Simulation summary

r²SCAN+U gives cubic EuAmZrTiO6 (space group F-43m) a lightness (L*) of 47, an a* of -5, a CIELAB b* of -6 and a metric chroma C*ab of 8.
DFT-r2SCAN gives Fe2VGa (space group P4/mmm) a lightness (L*) of 80, an a* of 3, a CIELAB b* of 0.00 and a metric chroma C*ab of 3.
DFT-r2SCAN predicts that hexagonal LaRh3Sn2 (space group P6mm) has a lightness (L*) of 75, an a* of 5, a CIELAB b* of 8 and a metric chroma C*ab of 9.
DFT-r2SCAN predicts that hexagonal Mg3Pd2AgIn3 (space group P-62m) has a lightness (L*) of 82, an a* of 4, a CIELAB b* of -2 and a metric chroma C*ab of 5.
DFT-r2SCAN gives orthorhombic Fe3Co (space group Cmmm) a lightness (L*) of 78, an a* of 1, a CIELAB b* of 2 and a metric chroma C*ab of 2.
DFT-r2SCAN gives monoclinic YAu3Ga3 (space group P21/m) a lightness (L*) of 81, an a* of 1, a CIELAB b* of 1 and a metric chroma C*ab of 2.
DFT-r2SCAN gives tetragonal ZrAu8 (space group I4/mmm) a lightness (L*) of 72, an a* of 17, a CIELAB b* of -4 and a metric chroma C*ab of 17.
DFT-r2SCAN gives monoclinic La6CoIn2 (space group C2/m) a lightness (L*) of 79, an a* of -1, a CIELAB b* of 4 and a metric chroma C*ab of 4.
DFT-r2SCAN predicts that hexagonal BaZn3 (space group P63/mmc) has a lightness (L*) of 80, an a* of -4, a CIELAB b* of -4 and a metric chroma C*ab of 6.
DFT-r2SCAN predicts that tetragonal ScW2Mo3 (space group P4/mmm) has a lightness (L*) of 82, an a* of 0.00, a CIELAB b* of 4 and a metric chroma C*ab of 4.
DFT-r2SCAN predicts that tetragonal ScFeBC (space group P4/nmm) has a lightness (L*) of 74, an a* of 1, a CIELAB b* of 0.00 and a metric chroma C*ab of 1.
DFT-r2SCAN predicts that orthorhombic YNiGe (space group Pnma) has a lightness (L*) of 72, an a* of 2, a CIELAB b* of 3 and a metric chroma C*ab of 4.
DFT-r2SCAN predicts that Ba2Au2Al6Ge3 (space group I4mm) has a lightness (L*) of 76, an a* of -3, a CIELAB b* of -2 and a metric chroma C*ab of 4.
DFT-r2SCAN predicts that hexagonal CaCu4Ga (space group P-6m2) has a lightness (L*) of 83, an a* of 3, a CIELAB b* of 9 and a metric chroma C*ab of 10.
DFT-r2SCAN gives Ti6ZnTe2 (space group P-62m) a lightness (L*) of 77, an a* of 4, a CIELAB b* of -1 and a metric chroma C*ab of 4.
DFT-r2SCAN predicts that orthorhombic IrPd5Al6 (space group Immm) has a lightness (L*) of 76, an a* of 14, a CIELAB b* of 30 and a metric chroma C*ab of 33.